Simulation summary

A Ti(Si) center in amorphous Na22.22O55.56Si22.22 (arithmetic mean over sites) was studied in r2SCAN (remark: the same calculation in HSE06 failed its lab check; a learned potential made the glass), where its (+/0) thermodynamic transition level above the valence band edge equals -0.31 eV, its (0/-) thermodynamic transition level above the valence band edge equals 3.89 eV and its (-/2-) thermodynamic transition level above the valence band edge equals 4.59 eV.

The (100) surface of Au2PdSn (I-4m2) (8.2 Å film) was studied in r2SCAN, where its work function φ equals 4.7 eV.

Within r2SCAN+rVV10, C4H14N2O11S2U (#15) is found to have a principal component of the electric field gradient at the nitrogen site of -2.47 ×10²¹ V/m², an electric field gradient asymmetry η at the nitrogen nucleus of 0.80, a magnitude of the N quadrupole coupling constant of 1.22 MHz, a highest ν_NQR(N) of 1.16 MHz, a principal component of the electric field gradient at the uranium site of 104 ×10²¹ V/m² and an electric field gradient asymmetry η at the uranium nucleus of 0.11.

F5RaRh (#71) was studied in r2SCAN, where its E_hull equals 18 meV/atom, its cohesive energy per atom equals 4.38 eV per atom, its volumetric mass density equals 6.70 g/cc and its ΔEf with SOC equals -2.767 eV per atom.